First-principles data

We ran PET-OMAD-S+D3(BJ) (machine-learned potential) on TiO2 (P42/nmc) and found that its cell volume V is 56.40 Å³ and its number of formula units Z is 2. We ran HSE on CdCu2GeS4 (P1, no. 1) and found that its cell volume V (Z = 2) is 322.0 Å³. We ran GGA-PBEsol on Ge2HfTa (P4/mmm, no. 123) and found that its cell volume V (Z = 1) is 73.36 Å³. When rhombohedral BaBiO3 is calculated with PET-OMAD-S (machine-learned potential), the cell volume V (hexagonal axes, 30 atoms) is 492.6 Å³. We ran GGA-PBEsol on BeCdZn2Se4 (Cm) and found that its cell volume V (Z = 2) is 355.2 Å³. We ran r2SCAN+rVV10 on F2HgO6S2 (P-3, no. 147) and found that its cell volume V (11 atoms) is 159.5 Å³. We ran SevenNet-0 (machine-learned potential) on Al2Ni3Ta (P4/mmm, no. 123) and found that its cell volume V is 76.84 Å³ and its number of formula units Z is 1. When Li2TaNbS6 (R3) is calculated with GGA-PBEsol, the cell volume V (hexagonal axes) is 1113 Å³ and the number of atoms in the cell is 60.